{"compound": "magnesium platinum silicide MgPt₂Si₂", "space_group": "#12", "method": "DFT-HSE06", "unit cell volume [Å³]": 164.0, "number of atoms in the cell": 10}